With PET-OMAD-S (machine-learned potential), we obtain for rhombohedral CdPbSSe in R3m, No. 160 a volume of the unit cell (hexagonal axes, 12 atoms) of 286.1 Å³.